[r²SCAN] Zr2CO (space group R-3m): E_form = -2.00 eV atom⁻¹
[r2SCAN+D4] Cd7Se5Te2 (space group R3m) (remark: doubtful: it includes the strain energy of another functional's geometry): E_form = -0.67 eV atom⁻¹